Simulation summary

CTiZr (space group C2/m, monoclinic) / DFT (r2SCAN) / ρph(300 K) along the best-conducting direction (r2SCAN, SOC-corrected where applicable) 28.29 μΩ-cm